{"formula": "cubic boron antimonide", "xc": "HSE", "unit cell volume [Å³]": 142.7, "number of formula units Z": 4, "volume per atom [Å³]": 17.84}
{"formula": "GdRhSi", "sg": "Pnma", "xc": "r²SCAN", "unit cell volume [Å³]": 218.8, "number of atoms in the cell": 12}
{"formula": "Ta2LiNaO6", "sg": "R3", "xc": "GGA-PBE", "unit cell volume (hexagonal axes) [Å³]": 374.1, "number of formula units Z": 3, "volume per atom [Å³]": 12.47}
{"formula": "SbGaN2", "sg": "R3m", "xc": "DFT-LDA", "unit cell volume (hexagonal axes, Z = 6) [Å³]": 330.0, "volume per atom [Å³]": 13.75}
{"formula": "sodium yttrium sulfide", "sg": "R-3m", "xc": "PET-OMat-S (machine-learned potential)", "unit cell volume (hexagonal axes) [Å³]": 275.4, "number of atoms in the cell": 12}
{"formula": "majindeite (Mo3Mg2O8)", "xc": "r2SCAN+U+rVV10", "unit cell volume [Å³]": 282.9, "number of atoms in the cell": 26}
{"formula": "B2 RuGa", "sg": "Pm-3m", "xc": "MACE-MPA-0 (machine-learned potential)", "unit cell volume [Å³]": 28.04, "number of atoms in the cell": 2, "volume per atom [Å³]": 14.02}
{"formula": "ZnSr2GeS5", "sg": "Pbca", "xc": "r2SCAN+rVV10", "unit cell volume (Z = 8) [Å³]": 1668}
{"formula": "SMoO6", "sg": "P42_12", "xc": "MACE-MPA-0 (machine-learned potential)", "unit cell volume (Z = 2) [Å³]": 237.1}
{"formula": "NbTaAl2O8", "sg": "P2", "xc": "GGA-PBEsol", "unit cell volume (12 atoms) [Å³]": 120.5}
{"formula": "ScSeCl", "sg": "Pmmn", "xc": "optPBE-vdW", "unit cell volume (Z = 2) [Å³]": 153.3}
{"formula": "Al2GaInN3As", "sg": "Pm", "xc": "DFT-LDA", "unit cell volume (Z = 1) [Å³]": 111.7}
{"formula": "Sc3PO7", "sg": "R3m", "xc": "MACE-MPA-0 (machine-learned potential)", "unit cell volume (hexagonal axes, Z = 3) [Å³]": 445.2}
{"formula": "GaBAs2", "sg": "R3m", "xc": "SevenNet-0 (machine-learned potential)", "unit cell volume (hexagonal axes, Z = 3) [Å³]": 218.6, "volume per atom [Å³]": 18.21}
{"formula": "SnSiO4", "sg": "F-43m", "xc": "GGA-PBE", "unit cell volume [Å³]": 548.8, "number of atoms in the cell": 24}
{"formula": "dicalcium lead tetraoxide", "sg": "Pbam", "xc": "r2SCAN+rVV10", "unit cell volume (14 atoms) [Å³]": 191.2}
{"formula": "InGeO", "sg": "C2/m", "xc": "r²SCAN", "unit cell volume [Å³]": 1026, "number of atoms in the cell": 48, "volume per atom [Å³]": 21.38}
{"formula": "LiInGe3", "sg": "I-4", "xc": "r2SCAN+rVV10", "unit cell volume [Å³]": 433.2, "number of atoms in the cell": 20}
{"formula": "AlGaCuAu", "sg": "F-43m", "xc": "PET-OMat-S (machine-learned potential)", "unit cell volume (Z = 4) [Å³]": 248.4, "volume per atom [Å³]": 15.52}
{"formula": "CdCa2O3", "sg": "Immm", "xc": "GGA-PBEsol", "unit cell volume [Å³]": 169.5, "number of atoms in the cell": 12, "volume per atom [Å³]": 14.12}
{"formula": "ZnSnO2", "sg": "Pmma", "xc": "DFT-LDA", "unit cell volume (8 atoms) [Å³]": 135.3, "volume per atom [Å³]": 16.91}
{"formula": "Au2PdTa3", "sg": "P4/mmm", "xc": "HSE", "unit cell volume [Å³]": 101.2, "number of formula units Z": 1}
{"formula": "InGa5AsSb5", "sg": "P3m1", "xc": "SevenNet-l3i5 (machine-learned potential)", "unit cell volume (Z = 1) [Å³]": 354.2}
{"formula": "ZrRuP", "sg": "Pnma", "xc": "r²SCAN", "unit cell volume (Z = 4) [Å³]": 183.1}